Computed values

Within r2SCAN meta-GGA, CaYRh2In4 in Amm2 is found to have a C44 of 23.1 GPa, a C55 of 39.9 GPa and a C66 of 64.8 GPa. orthorhombic MgCN₂ in Pnma, No. 62 was studied in r2SCAN meta-GGA, where its C11 equals 179 GPa, its C12 equals 43.5 GPa, its C13 equals 52.9 GPa, its C22 equals 159 GPa, its C23 equals 49.5 GPa and its C33 equals 179 GPa. Within r2SCAN+rVV10, monoclinic La₆Sb₅As in C2/m, No. 12 is found to have a C46 of 18.9 GPa. monoclinic BaPdZrTe₃ in P2₁/m, No. 11 was studied in r2SCAN+rVV10, where its C11 equals 66.5 GPa, its C12 equals 28.1 GPa, its C13 equals 43.2 GPa, its C22 equals 86.5 GPa, its C23 equals 37.4 GPa and its C33 equals 70.2 GPa. Within r2SCAN meta-GGA, tetragonal SrAg₂MnS₄ in I4̄2m, No. 121 is found to have a C11 of 99.2 GPa, a C12 of 73.9 GPa, a C13 of 37.4 GPa, a C33 of 38.1 GPa, a C44 of 12.6 GPa and a C66 of 26.4 GPa. Pb3Zr2TiO9 in Cm was studied in r2SCAN meta-GGA, where its C11 equals 158 GPa, its C12 equals 63.3 GPa, its C13 equals 101 GPa, its C22 equals 229 GPa, its C23 equals 98.1 GPa and its C33 equals 206 GPa. triclinic (C₆H₁₀N₂)Cl₂ in P1̄, No. 2 was studied in r2SCAN+rVV10, where its C45 equals 2.0 GPa, its C46 equals 0.0 GPa and its C56 equals 0.2 GPa. Within r2SCAN+rVV10, monoclinic Ba₃Sb₂S₇ in C2/c, No. 15 is found to have a C46 of 0.8 GPa. Within r2SCAN+rVV10, orthorhombic C₁₀H₈Br₂CdN₂ in Pban, No. 50 is found to have a C44 of 0.7 GPa, a C55 of 1.2 GPa and a C66 of 0.6 GPa. C7H5ClN2O2 in P-1 was studied in r2SCAN+rVV10, where its C44 equals 4.8 GPa, its C55 equals 9.3 GPa, its C66 equals 10.6 GPa, its C14 equals 0.1 GPa, its C15 equals -2.1 GPa and its C16 equals -10.2 GPa. Y3Rh8Sb4 in Fm-3m was studied in r2SCAN meta-GGA, where its C11 equals 248 GPa, its C12 equals 115 GPa and its C44 equals 30.5 GPa. monoclinic Ca₂Y₃Pt₂ in C2/m, No. 12 was studied in r2SCAN meta-GGA, where its C46 equals 0.2 GPa. monoclinic Y₆C₂PS₃ in C2/m, No. 12 was studied in r2SCAN meta-GGA, where its C44 equals 78.4 GPa, its C55 equals 79.6 GPa, its C66 equals 76.0 GPa, its C15 equals -16.0 GPa, its C25 equals 16.7 GPa and its C35 equals 0.0 GPa. Within r2SCAN+rVV10, triclinic Sb₈Se₃S₉ in P1̄, No. 2 is found to have a C44 of 15.2 GPa, a C55 of 7.4 GPa, a C66 of 30.8 GPa, a C14 of 0.2 GPa, a C15 of -0.4 GPa and a C16 of 0.2 GPa. Within r2SCAN+U, orthorhombic MgInMoO₄ in Imma, No. 74 is found to have a C44 of 63.4 GPa, a C55 of 69.0 GPa and a C66 of 47.3 GPa. Within r2SCAN+rVV10, tetragonal Ba₈AuP₅ in I4̄, No. 82 is found to have a C11 of 71.7 GPa, a C12 of 15.6 GPa, a C13 of 16.4 GPa, a C33 of 73.1 GPa, a C44 of 17.1 GPa and a C66 of 14.3 GPa.